First-principles data

compound	symmetry	theory	remark	result
Ni2In-type Co$_2$Ge	-	r2SCAN meta-GGA	-	⟨q$_{Bader}$⟩(Co) -0.02 e; ⟨q$_{Bader}$⟩(Ge) 0.04 e
tetragonal intermetallic HfRh$_6$Ga	No. 123	r2SCAN meta-GGA	metallic, and in good metals electrons carry most of the heat	electronic thermal conductivity from the Wiedemann–Franz law at 300 K 29 W m⁻¹ K⁻¹; B/G ratio 2.43; longitudinal sound velocity v$_L$ 5.45 km/s; shear wave velocity 2.81 km/s; v$_m$ 3.14 km/s; Debye temperature 384 K; lower limit of lattice thermal conductivity 1.0 W m⁻¹ K⁻¹
monoclinic La$_8$N$_5$ (lanthanum nitride)	No. 12	r2SCAN meta-GGA	-	d ln μ/d ln V of the magnetic moment μ 0.16; bulk modulus 62.8 GPa
hexagonal CsGdO$_2$ (cesium gadolinium oxide)	No. 194	HSE06 hybrid DFT	-	calculated VBM–CBM gap 4.20 eV